When CsMgBi (#198) is calculated with r²SCAN, the total spin moment is 0.00 μB per formula unit.
When Pt3Pb2Se2 (#59) is calculated with r2SCAN+rVV10, the magnetic moment per formula unit is 0.00 μB.
When DyRuAsO (P4/nmm) is calculated with PBEsol (remark: another spin order may be lower), the net moment per formula unit is 4.90 μB.
We ran LDA on CoZnSe2 (#8) and found that its magnetic moment is 0.00 μB per formula unit.
We ran PBEsol on MnCuSn (#62) (remark: another spin order may be lower) and found that its magnetic moment per formula unit is 3.25 μB.
When WNi5Cu3 (Pmmn) is calculated with r²SCAN, the net moment is 0.00 μB per formula unit.
We ran r2SCAN+rVV10 on VSTe (#156) (remark: other calculations of this phase find no net moment) and found that its total magnetic moment is 1.29 μB/formula unit.
We ran r²SCAN on MoSiP4 (R3m) and found that its magnetic moment per formula unit is 0.00 μB.
We ran SCAN+rVV10 on CoAlF6 (#148) (remark: another spin order may be lower) and found that its magnetic moment per formula unit is 4.0 μB.
When Th2C (#227) is calculated with r²SCAN (remark: the magnetic order is undecided), the total spin moment per formula unit is 0.56 μB.
When Ti3MoRu3Co (P4mm) is calculated with PBEsol (remark: another spin order may be lower), the total magnetic moment is 1.52 μB per formula unit.
We ran r2SCAN+rVV10 on LiEuInS3 (#63) (remark: the magnetic order is undecided) and found that its magnetic moment is 7.00 μB/formula unit.
We ran r²SCAN on Cs3Sc(BO3)2 (P21/c) and found that its net magnetic moment is 0.00 μB/formula unit.
We ran MS2 on Ni3Ga (Pm-3m) and found that its magnetic moment is 1.04 μB per formula unit.
We ran r2SCAN+rVV10 on NiPtS2 (#131) and found that its net magnetic moment is 0.00 μB per formula unit.
When Pt3CTe (#6) is calculated with r2SCAN+rVV10, the total spin moment is 0.00 μB per formula unit.
We ran r²SCAN on ZrV14W (#65) and found that its total spin moment per formula unit is 0.00 μB.
We ran mBEEF on Fe5Ge3 (Im-3m) (remark: another spin order may be lower) and found that its net moment per formula unit is 9.50 μB.
We ran PBE on Cr3Pd3C (#122) and found that its total magnetic moment is 0.00 μB per formula unit.
When WNb2Mo3Co7 (R3m) is calculated with r²SCAN (remark: another spin order may be lower), the magnetic moment is 11.29 μB per formula unit.
We ran r²SCAN on La5Co2Sb (#140) and found that its magnetic moment is 0.00 μB per formula unit.
We ran r²SCAN on Sb2O5 (#15) and found that its net magnetic moment per formula unit is 0.00 μB.
We ran r2SCAN+rVV10 on TlAuS2 (#47) and found that its total spin moment is 0.00 μB/formula unit.
When C15 ZrMo2 (#227) is calculated with r2SCAN0, the magnetic moment per formula unit is 0.14 μB.